When Zn5Ga in P4/mmm is calculated with r²SCAN, the mean Bader charge (Zn) is 0.01 e and the mean Bader charge (Ga) is -0.06 e.

When BaPdPtSn2 in I-4m2 is calculated with r²SCAN, the mean Bader charge (Ba) is 1.34 e, the mean Bader charge (Pd) is -0.68 e, the mean Bader charge (Pt) is -1.12 e and the mean Bader charge (Sn) is 0.23 e.

When CsCuHgCl4 in P21/m is calculated with r2SCAN+rVV10, the mean Bader charge (Cs) is 0.87 e, the mean Bader charge (Cu) is 0.73 e, the mean Bader charge (Hg) is 0.79 e and the mean Bader charge (Cl) is -0.60 e.

When FrIF6 in R-3 is calculated with r²SCAN, the mean Bader charge (Fr) is 0.98 e, the mean Bader charge (I) is 3.10 e and the mean Bader charge (F) is -0.68 e.

When ZrTa2Mo in Immm is calculated with r²SCAN, the mean Bader charge (Zr) is 1.13 e, the mean Bader charge (Ta) is -0.10 e and the mean Bader charge (Mo) is -0.94 e.

When Ba2InSi in Amm2 is calculated with r²SCAN, the mean Bader charge (Ba) is 1.16 e, the mean Bader charge (In) is -0.86 e and the mean Bader charge (Si) is -1.45 e.

We ran r²SCAN on CaEuRh2In4 in Amm2 and found that its mean Bader charge (Ca) is 1.37 e, its mean Bader charge (Eu) is 1.27 e, its mean Bader charge (Rh) is -1.22 e and its mean Bader charge (In) is -0.05 e.

When BaMgAu2In in I-4m2 is calculated with r²SCAN, the mean Bader charge (Ba) is 1.31 e, the mean Bader charge (Mg) is 1.47 e, the mean Bader charge (Au) is -1.45 e and the mean Bader charge (In) is 0.12 e.